Simulation summary

formula, symmetry, method, result
Cs2KMoBrF5, #107, HSE06 hybrid DFT, unit-cell volume (20 atoms) 489.0 Å³
CaO2, #63, r2SCAN meta-GGA, unit-cell volume 168.8 Å³; number of atoms in the cell 12; volume per atom 14.06 Å³
Hf3ZrPb2C2, P3m1, r2SCAN meta-GGA, unit cell volume 145.0 Å³; number of atoms in the cell 8; volume per atom 18.13 Å³
Zn4SSe3, #187, DFT (PBEsol), cell volume 175.1 Å³; number of formula units Z 1